Calculated properties

r2SCAN gives Cd₃PtAu₂ intermetallic (No. 123) a unit-cell volume (6 atoms) of 109.6 Å³. PBEsol predicts that BaAl₂SiSe₆ (No. 1) has a unit-cell volume (Z = 1) of 257.3 Å³ and a volume per atom of 25.73 Å³. r2SCAN gives the thorium silicide ThSi₂ (No. 141) a unit-cell volume of 246.5 Å³, a number of formula units Z of 4 and a volume per atom of 20.54 Å³. r2SCAN+rVV10 predicts that the neodymium telluride Nd₂Te₃ (No. 62) has a unit-cell volume of 649.8 Å³ and a number of formula units Z of 4. rVV10 gives Cl (No. 87) a unit-cell volume of 468.3 Å³ and a number of atoms in the cell of 16. r2SCAN predicts that NbCoSi (F-43m) has a unit-cell volume (Z = 4) of 175.5 Å³. r2SCAN+rVV10 gives the silver mercury indium telluride Ag₃Hg₂In₃Te₈ (No. 81) a unit-cell volume of 541.3 Å³, a number of atoms in the cell of 16 and a volume per atom of 33.83 Å³. TPSS predicts that ordered Cd₀.₅Zn₀.₅Te (No. 156) has a unit-cell volume of 130.0 Å³ and a number of atoms in the cell of 4.